First-principles data

| Compound | Space group | Method | Remark | Magnetic moment [μB/formula unit] |
|---|---|---|---|---|
| Pr3Si2S8Br | C2/c, No. 15 | r²SCAN+rVV10 | 4f moments left out | 0.00 |
| cesium hexafluorogermanate | P4_2/mnm, No. 136 | r²SCAN+rVV10 | - | 0.00 |
| Li2Fe3TeO8 | P63mc | PBE+D2 | another spin order may be lower | 13.69 |
| Li3NpHf2S6 | C2/m, No. 12 | r²SCAN | - | 0.00 |
| Mg5InSb4 | Cm | r²SCAN | - | 0.00 |
| Y2Ru2Sn | Immm, No. 71 | r²SCAN | - | 0.00 |
| K3AgSe | Pnma | r²SCAN+rVV10 | - | 0.00 |
| ErZrBi | P4/nmm | r²SCAN | another spin order may be lower | 2.60 |